Simulation summary

| compound | symmetry | method | result |
|---|---|---|---|
| Ca2SnO4 | #139 | LAK | unit cell volume (14 atoms) 194.0 Å³ |
| CoSiGe | #216 | PET-OMat-S (machine-learned potential) | unit cell volume 167.6 Å³; number of atoms in the cell 12; volume per atom 13.97 Å³ |